Calculated properties

formula; space group; system; theory; remark; ΔEf [eV atom⁻¹]
Li4Cu9AlAs2Cl2; P4mm; -; r2SCAN; -; -0.63
Ba2CuAgSb2; P-6m2, #187; superlattice period 1 + 1; PBEsol; -; -0.74
ZrFe2B4; Immm, #71; -; r2SCAN; doubtful: it includes the strain energy of another functional's geometry; -0.42
WV2SiC4; P3m1, #156; -; HSE06; -; 0.14
chlorine monofluoride (ClF); I4mm, #107; -; r2SCAN+rVV10; -; -0.39
SrLaAgS3; P21/m, #11; -; r2SCAN+rVV10; -; -1.90
NaCa3Dy2Ru6Si6; P4mm, #99; -; r2SCAN; -; -0.76
LaAgIn3; I4mm, #107; -; r2SCAN; -; -0.47
BaCdPF; P4/nmm, #129; -; r2SCAN; -; -2.05
Pd2AuBi4; R-3m, #166; -; r2SCAN+rVV10; -; -0.18
PdCu2Si; I-4m2, #119; -; PET-OMat-S (machine-learned potential); -; -0.22
Fe2AsTe; P63/mmc, #194; -; r2SCAN; doubtful: it relaxed to a cell whose proportions differ from the given one's by over 8%; 0.21
Mg2RuGa; P63/mmc, #194; -; MACE-MPA-0 (machine-learned potential); -; -0.22
strontium hydride iodide (SrHI); P4/nmm, #129; -; r2SCAN+rVV10; -; -1.39
PbSb2Te4; P-3m1; no spin; r2SCAN; -; -0.23
Y2TiIr4P3; P-4m2, #115; -; r2SCAN; -; -1.13
MgZnTe2; P3m1, #156; -; r2SCAN+rVV10; -; -0.68
AuAg3; C2/m, #12; -; r2SCAN; -; -0.05
Sc4BiS2; R-3m, #166; -; r2SCAN; -; -1.34
Sr3ScAs3; Pnma; -; r2SCAN+rVV10; -; -1.45
Na2RhCuH6; P-3m1, #164; -; r2SCAN; -; -0.27
PaTa2B3O12; I41/amd, #141; -; r2SCAN; -; -2.98
Mn5Al2Si3; C2/m; -; r2SCAN; -; -0.28
Y2InSi2; Pbam, #55; -; r2SCAN; -; -0.74